First-principles data

[r²SCAN] FeSn3Se (Pm-3m, cubic): mean Bader charge on iron atoms = -0.48 e, mean Bader charge on tin atoms = 0.51 e, mean Bader charge on selenium atoms = -1.05 e
[r²SCAN] SrAuSi3 (I4mm, tetragonal): bulk modulus B = 90 GPa
[r2SCAN+U] SrLaAlVO6 (I-4m2, tetragonal): enthalpy of formation = -3.31 eV per atom
[r2SCAN with HSE06's shift] non-crystalline Se-Ge-As (35 at.% Ge and 24 at.% As, balance Se) (remark: a learned potential made the glass): RI at 1550 nm = 3.200
[r²SCAN] Hf (P63/mmc): 450 nm reflectance = 51 %, 550 nm reflectance = 49 %, 633 nm reflectance = 52 %, 650 nm reflectance = 53 %
[r²SCAN] Ba3GeO5 (P-43m, cubic) (remark: signs depend on the cell's orientation): linear electrooptic coefficient r41 (electronic only) = -2.06 pm/V
[PBEsol] VAu (P4/nmm, tetragonal), at the lattice parameters of TiAu: lowest optical phonon frequency at Γ (imaginary shown as negative) = 80.60 cm^-1
[r2SCAN+U] BaCoO2 (P3_121, trigonal): splitting between the top valence band and the next same-spin band = 0.00 eV
[r²SCAN] Gd3SbO7 (Cmcm): largest on-site spin moment (sphere-integrated) = 6.88 μ_B, mean spin splitting ⟨ΔEs⟩ of the filled bands (topmost 1 eV) = 0.008 eV, average spin splitting in the lowest 1 eV of unoccupied states = 0.003 eV, energy change from the most favourable altermagnetic order to the most favourable competing order = 0.0 meV per magnetic atom
[r²SCAN] CaAu2Ge (Cmcm, orthorhombic): magnitude of CQ(Ge) = 15.7 MHz, highest Ge NQR frequency = 2.47 MHz
[r²SCAN] Zr4TlC3 (R-3m, rhombohedral), (0001) facet: surface formation energy = 1.65 J/m^2
[a fit to the RPA's screening (on r2SCAN's bands)] Ag2Hg4Cd2In2TeS9 (C2, monoclinic): inverse screening length = 1.19 Å⁻¹
[r2SCAN+U] YMoF6 (R-3, rhombohedral): nearest-neighbour Mo–F distance = 2.06 Å, nearest-neighbour Y–F distance = 2.17 Å
[r²SCAN] Ra3SrBi2O9 (P-3m1): average volume per atom = 17.1 Å³ per atom
[SevenNet-l3i5 (machine-learned potential)] CrPt2Zn (P4/mmm, tetragonal) (remark: doubtful: it relaxed to a cell whose proportions differ from the given one's by over 8%): G_VRH = 53.35 GPa, Young's modulus (Voigt–Reuss–Hill average) = 141.0 GPa, frequency of the highest optical mode at Γ in the computed cell = 276.8 cm^-1, polycrystalline Poisson's ratio ν (Hill average) = 0.321, longitudinal wave speed cL in a polycrystal = 3.730 km s⁻¹, polycrystalline shear wave velocity = 1.914 km s⁻¹
[r²SCAN] Sr3MgGe2 (Ibam, orthorhombic), (011) facet, terminated by Ge over Sr: theoretical band gap at the surface = 0.27 eV
[r2SCAN+rVV10] SrZrAs2 (R3m, rhombohedral): average Bader volume of Sr = 19.8 Å³, average Bader volume of Zr = 14.7 Å³, average Bader volume of As = 32.8 Å³
[PBEsol] Mn2Al (I4/mcm, tetragonal) (remark: not the ground state; doubtful): lowest optical phonon frequency at Γ (imaginary shown as negative) = 140.5 cm^-1
[r2SCAN+U] Tl2NpF6 (P4_2/mnm, tetragonal): magnetization = 0.17 T
[PBEsol] RbK2H2F (I4/mmm): Debye characteristic temperature from elastic data = 271.1 K
[AM05] NiAlGe (F-43m, cubic): average volume per atom = 14.4 Å³ per atom
[r²SCAN] La4Ru4Si3Ge (I4mm, tetragonal), pressure: 1 GPa: lowest optical phonon frequency at Γ (imaginary shown as negative) = 84.88 cm^-1
[r2SCAN+SOC] Fe3RhPd2 (Cmmm, orthorhombic): spin-only magnetisation = 1.61 T
[r2SCAN with HSE06 band edges] SrLaMgTaO6 (Pc, monoclinic), Zr atom occupying a La lattice site, in the growth regime where the defect forms most readily: energy of formation for net charge +1 with the electron chemical potential at the VBM = -2.48 eV, energy of formation for net charge 0 with the electron chemical potential at the VBM = 2.26 eV, energy of formation for net charge -1 with the electron chemical potential at the VBM = 7.46 eV